{"formula": "Sc12Co6Rh", "sg": "Im-3, cubic", "xc": "r2SCAN", "cell volume V (Z = 2) [Å³]": 698.8}
{"formula": "TiCu3", "sg": "P63/mmc, hexagonal", "xc": "r2SCAN", "cell volume V (8 atoms) [Å³]": 101.9}
{"formula": "alpha-V2O5", "sg": "Pmmn, orthorhombic", "xc": "MS2", "cell volume V (14 atoms) [Å³]": 179.8, "volume per atom [Å³]": 12.84}
{"formula": "Sr3SiO", "sg": "Pnma", "xc": "HSE06", "cell volume V (Z = 4) [Å³]": 512.4}
{"formula": "Y6Rh2AlIn5Ge4", "sg": "Amm2, orthorhombic", "xc": "PET-OMAD-S (machine-learned potential)", "cell volume V [Å³]": 756.6, "number of formula units Z": 2}
{"formula": "FePS4", "sg": "I222, orthorhombic", "xc": "r2SCAN+rVV10", "cell volume V [Å³]": 286.8, "number of atoms in the cell": 12}
{"formula": "Sc4BiAsSe2", "sg": "P2/m, monoclinic", "xc": "r2SCAN", "cell volume V [Å³]": 176.8, "number of atoms in the cell": 8}
{"formula": "MnZn12", "sg": "Im-3, cubic", "xc": "PET-OMat-S (machine-learned potential)", "cell volume V [Å³]": 398.3, "number of formula units Z": 2}
{"formula": "Al3BSbAs3", "sg": "Amm2, orthorhombic", "xc": "PBEsol", "cell volume V [Å³]": 347.3, "number of formula units Z": 2}
{"formula": "ScAl5N6", "sg": "P-4m2, tetragonal", "xc": "PBEsol", "cell volume V [Å³]": 132.8, "number of atoms in the cell": 12}
{"formula": "ZrTi2N3", "sg": "R32", "xc": "MACE-MPA-0 (machine-learned potential)", "cell volume V (hexagonal axes, 36 atoms) [Å³]": 374.4}
{"formula": "Mg2Pd9Cu", "sg": "P4/mmm, tetragonal", "xc": "r2SCAN", "cell volume V (Z = 1) [Å³]": 177.8}
{"formula": "Zr6CN5", "sg": "C2/m, monoclinic", "xc": "r2SCAN", "cell volume V [Å³]": 293.8, "number of formula units Z": 2, "volume per atom [Å³]": 12.24}
{"formula": "LiAgAu2Ti2O6", "sg": "C2/m, monoclinic", "xc": "r2SCAN", "cell volume V [Å³]": 292.6, "number of atoms in the cell": 24}
{"formula": "NiVAs2", "sg": "Pmn21", "xc": "MACE-MPA-0 (machine-learned potential)", "cell volume V [Å³]": 119.5, "number of atoms in the cell": 8}
{"formula": "Ti2Ag3", "sg": "C2/m, monoclinic", "xc": "EAM (force field)", "cell volume V (Z = 2) [Å³]": 175.5}
{"formula": "Ti3PtZn2", "sg": "P-3m1", "xc": "optB86b-vdW", "cell volume V (6 atoms) [Å³]": 92.16}
{"formula": "Cs2Rb3H5", "sg": "C2/m", "xc": "r2SCAN", "cell volume V [Å³]": 592.3, "number of formula units Z": 2}
{"formula": "rock-salt CdS", "sg": "Fm-3m, cubic", "xc": "MACE-MPA-0 (machine-learned potential)", "cell volume V [Å³]": 166.9, "number of atoms in the cell": 8}
{"formula": "CaCrO3", "sg": "Pnma", "xc": "r2SCAN+U", "cell volume V [Å³]": 209.8, "number of atoms in the cell": 20}
{"formula": "TiPd", "sg": "P4/nmm, tetragonal", "xc": "optB88-vdW", "cell volume V (4 atoms) [Å³]": 63.36}
{"formula": "LiMgVO4", "sg": "Cmcm, orthorhombic", "xc": "RPBE", "cell volume V [Å³]": 322.0, "number of atoms in the cell": 28}
{"formula": "SnZn3Se2Te2", "sg": "Pm, monoclinic", "xc": "rev-vdW-DF2", "cell volume V [Å³]": 192.6, "number of formula units Z": 1}
{"formula": "GeBi2S2Te2", "sg": "R3m, rhombohedral", "xc": "LDA", "cell volume V (hexagonal axes, Z = 3) [Å³]": 551.8, "volume per atom [Å³]": 26.28}
{"formula": "ZrTiIn2", "sg": "P4/mmm, tetragonal", "xc": "r2SCAN", "cell volume V [Å³]": 82.64, "number of formula units Z": 1, "volume per atom [Å³]": 20.66}
{"formula": "YNiPt4", "sg": "Cmmm", "xc": "LDA", "cell volume V [Å³]": 197.1, "number of atoms in the cell": 12}
{"formula": "PtAg2", "sg": "Fm-3m, cubic", "xc": "EAM (force field)", "cell volume V [Å³]": 222.0, "number of formula units Z": 4}
{"formula": "HfNbZnIn", "sg": "P4mm, tetragonal", "xc": "r2SCAN", "cell volume V (4 atoms) [Å³]": 74.06, "volume per atom [Å³]": 18.52}
{"formula": "BaPdSnS4", "sg": "I4/mcm, tetragonal", "xc": "r2SCAN", "cell volume V [Å³]": 782.3, "number of formula units Z": 4}
{"formula": "ZnTe", "sg": "F-43m", "xc": "PW91", "cell volume V (Z = 4) [Å³]": 236.0}
{"formula": "SrAuGa2Ge", "sg": "Imm2, orthorhombic", "xc": "r2SCAN", "cell volume V [Å³]": 214.2, "number of atoms in the cell": 10, "volume per atom [Å³]": 21.42}
{"formula": "GeSb2Se4", "sg": "I-4m2, tetragonal", "xc": "PET-MAD-S 1.6 (machine-learned potential)", "cell volume V [Å³]": 368.0, "number of formula units Z": 2}